First-principles data

Calculations on Hf2ZnC (hafnium zinc carbide) (No. 194) with PBE yield a density ρ of 10.90 g/cm^3, a formation energy ΔEcp relative to the most competing phases of 61 meV per atom, a cohesive energy of the solid of 5.98 eV/atom and a D(EF) of 0.56 per eV per atom.
With r2SCAN, we obtain for SrAg2P2 (strontium silver phosphide) (No. 139) a density ρ of 6.02 g/cm^3, a formation energy ΔEcp relative to the most competing phases of 70 meV per atom and a D(EF) of 0.31 per eV per atom.
With r2SCAN, we obtain for the Pt-Be-Al compound Pt6Be2Al7 (No. 12) a magnetization M of 0.00 μB per atom.
Calculations on LiLuMg2Si2 (P-3m1) with a learned potential, Reuss's bound at 300 K, on a structure that the potential relaxed and DFT didn't yield a bulk modulus in the Reuss approximation at 300 K computed with a machine-learned force field of 62.3 GPa.
With PBE+D3(BJ), we obtain for a 2D slab of NbS2 (niobium sulfide) (No. 194) (2 layers) a cleavage energy of 0.62 J m-2.
Calculations on WMoIrAg (Pmm2) with PBEsol yield a Poisson's ratio (Hill) of 0.303, a longitudinal acoustic velocity (polycrystalline average) of 5.315 km s⁻¹, a polycrystalline shear wave velocity of 2.823 km s⁻¹ and a θD from elastic constants of 380.2 K.
Calculations on Mn3B2O6 (No. 58) (double counting: following, kelvin: 600) with PBEsol+DMFT at 600 K yield a magnetic-ion PDOS normalized to the total DOS at the poorer DMFT gap edge (0 when the gap is absent or determined by a wide band) of 0.0 % and a site-averaged persistent magnetic moment μ_Mn in DMFT of 4.9 μ_B.
With BLYP, we obtain for AlTi2N MAX phase (-2% biaxial strain in the (0001) plane) a density of states within about 0.2 eV of the Fermi energy of 0.482 states/eV per atom, an energy relative to the unstrained structure of 10.59 meV per atom and a half-trace of the in-plane stress tensor (compression negative) of -6.492 GPa.
Calculations on the Fe-Mn-Ga compound Fe2MnGa (No. 123) (no spin) with r2SCAN yield a density ρ of 8.98 g/cm^3, a cohesive energy of the solid of 3.36 eV/atom and a D(EF) of 1.51 per eV per atom.
Calculations on the (010) surface of NiS2 (nickel sulfide) (No. 58) with r2SCAN yield an E_vac − EF of 4.88 eV.
With GW (G0W0 from PBE), we obtain for rhombohedral TiBaO3 (+3% uniaxial strain along [0001], other dimensions held) a theoretical E_gap of 4.16 eV. Experiment gives unstrained TiBaO3 (tetragonal, P4mm) a band gap of 3.3 eV.
With PBE+D3(BJ), we obtain for Ti2VSnSe8 (titanium vanadium tin selenide) (No. 164) a volume of 21.5 Å3/atom.